At the HSE06 with independent particles level, Li₃LaI₆ [C2/m] (wavelength: 193) shows an absorption coefficient at 193 nm on HSE06's bands of 72.18 per μm, an electronic permittivity by independent particles on HSE06's bands of 4.07 and a Abbe number on HSE06's bands of 19.2.